Simulation summary

compound; symmetry; method; remark; result
LaMgAl2 intermetallic; Cmcm, no. 63; r²SCAN; -; conventional cell volume (Z = 4) 377.6 Å³
EuYF5; P4/nbm; r²SCAN; -; "conventional cell volume 182.7 Å³; number of atoms in the cell 14"
Co4NiCu5 intermetallic; Cm, no. 8; PET-OMat-S (machine-learned potential); -; "conventional cell volume 227.0 Å³; number of atoms in the cell 20"
zirconium aluminum germanide (ZrAl2Ge); I4/mmm, no. 139; LDA; -; conventional cell volume (Z = 2) 133.1 Å³
calcium orthosilicate (Ca2SiO4); P21/m, no. 11; LDA; doubtful; conventional cell volume (14 atoms) 174.3 Å³
TaGa intermetallic; Cmcm, no. 63; HSE06; -; "conventional cell volume (8 atoms) 129.9 Å³; volume per atom 16.23 Å³"
AgCuS; Cmcm; PET-MAD-S 1.6 (machine-learned potential); -; conventional cell volume (12 atoms) 216.6 Å³
W2Ti2SeSTe6; Pm; LDA; -; "conventional cell volume 283.8 Å³; number of atoms in the cell 12; volume per atom 23.65 Å³"
half-Heusler NiZnSb; -; r²SCAN; -; "conventional cell volume (Z = 4) 203.5 Å³; volume per atom 16.96 Å³"
PbMg5S4Se2; P3m1, no. 156; PBEsol; -; conventional cell volume (Z = 1) 302.0 Å³
Ti3CoPd2 intermetallic; P4/mmm, no. 123; PBEsol; -; "conventional cell volume 85.18 Å³; number of formula units Z 1; volume per atom 14.20 Å³"
LaBS3; Pna21, no. 33; r2SCAN+rVV10; -; "conventional cell volume (20 atoms) 418.2 Å³; volume per atom 20.91 Å³"
Cs2PoF6; P-3m1, no. 164; HSE06; -; "conventional cell volume 195.3 Å³; number of atoms in the cell 9"
Ag2CuSn intermetallic; P21/m, no. 11; PET-OMAD-S (machine-learned potential); -; "conventional cell volume (Z = 2) 133.8 Å³; volume per atom 16.73 Å³"
Ga2SnGeS6; Fdd2; SCAN; -; "conventional cell volume 3882 Å³; number of formula units Z 16"
MgRuSn; P4/nmm; r²SCAN; -; "conventional cell volume 119.3 Å³; number of formula units Z 2"